HfNCl (hafnium nitride chloride) in No. 59
functional: PET-MAD-S 1.6+D3(BJ) (machine-learned potential)
volume of the conventional unit cell (Z = 2): 115.0 Å³

ordered Sn0.125Ge0.875 in No. 115
functional: DFT-PBEsol
volume of the conventional unit cell: 194.6 Å³
number of atoms in the cell: 8
volume per atom: 24.33 Å³

ScTe2 in No. 12
functional: rev-vdW-DF2
volume of the conventional unit cell (Z = 4): 376.6 Å³
volume per atom: 31.38 Å³

In2Pt3 in No. 194
functional: DFT-PBEsol
volume of the conventional unit cell (Z = 4): 370.5 Å³

W2Ta2CN in No. 10
functional: DFT-PBEsol
volume of the conventional unit cell: 76.59 Å³
number of formula units Z: 1

Fe4NiMgO8 in No. 160
functional: DFT-r2SCAN
remark: not the ground state
volume of the conventional unit cell (hexagonal axes, Z = 3): 447.7 Å³
volume per atom: 10.66 Å³

W2ScCuO8 in No. 15
functional: DFT-PBE
volume of the conventional unit cell: 560.7 Å³
number of formula units Z: 4
volume per atom: 11.68 Å³

ordered W1.5Mo1.5Ni in No. 99
functional: EAM (force field)
volume of the conventional unit cell (8 atoms): 126.3 Å³

PbTl4Te3 in No. 140
functional: r²SCAN+rVV10
volume of the conventional unit cell: 1034 Å³
number of formula units Z: 4

Li2SnMoO6 in R-3
functional: SevenNet-0 (machine-learned potential)
volume of the conventional unit cell (hexagonal axes, Z = 3): 329.0 Å³
volume per atom: 10.97 Å³

RuW5Ta6 in No. 71
functional: MACE-MPA-0 (machine-learned potential)
volume of the conventional unit cell (Z = 2): 405.8 Å³

δ2-molybdenum mononitride
functional: PET-OMAD-S (machine-learned potential)
volume of the conventional unit cell (4 atoms): 39.10 Å³
volume per atom: 9.776 Å³

GaInAl2Se2S2 in No. 8
functional: HSE06+D3
volume of the conventional unit cell: 410.1 Å³
number of atoms in the cell: 16

FeOCl (iron oxychloride) in No. 59
functional: PET-OMATPES (a learned potential that was trained on r²SCAN), at its own relaxed structure and not DFT's
volume of the conventional unit cell: 101.8 Å³
number of atoms in the cell: 6
volume per atom: 16.96 Å³

K3H2Cl in No. 164
functional: SevenNet-0 (machine-learned potential)
volume of the conventional unit cell: 159.4 Å³
number of formula units Z: 1
volume per atom: 26.56 Å³

CaAs in No. 189
functional: r²SCAN+rVV10
volume of the conventional unit cell: 311.6 Å³
number of formula units Z: 6